{"formula": "ScGe₃BiTe₆", "sg": "R3m", "xc": "rev-vdW-DF2", "conventional cell volume (hexagonal axes, Z = 3) [Å³]": 976.8}